{"compound": "Mn2Fe2NiIrGa2", "space_group": "P-4m2", "method": "r²SCAN", "nearest neighbours (Fe–Ga) [Å]": 2.47, "nearest neighbours (Ni–Ga) [Å]": 2.47, "nearest neighbours (Mn–Fe) [Å]": 2.49, "nearest neighbours (Mn–Ir) [Å]": 2.60}
{"compound": "Ca3Mg3Ga8", "space_group": "Immm", "method": "r²SCAN", "mean Bader charge (Ca) [e]": 1.35, "mean Bader charge (Ga) [e]": -0.92}
{"compound": "FrNa2AsS4", "space_group": "I-42m", "system": "+0.75% biaxial strain in the (100) plane", "method": "r²SCAN", "energy relative to the unstrained cell [meV/atom]": 0.376, "mean in-plane stress, positive in tension [GPa]": 0.272}
{"compound": "ordered ZnHf0.5Ti0.5O3", "space_group": "R3", "method": "GGA-PBEsol", "volume [Å³/atom]": 11}